Simulation summary

DFT-r2SCAN gives Mo₂Ta₅Ti₅ in C2/m, No. 12 a unit cell volume (Z = 2) of 411.1 Å³.